First-principles data

With vdW-DF2, we obtain for the lanthanum copper sulfide LaCuS2 (space group Pmma, #51) a lowest optical phonon at the zone centre (negative if imaginary) of 21.80 cm⁻¹.
Calculations on the (100) surface of vanadium antimonide V5Sb4 (space group I4/m, #87) (Sb-terminated, with V beneath) with r2SCAN meta-GGA yield a tensile surface stress averaged over directions of 0.9 N/m.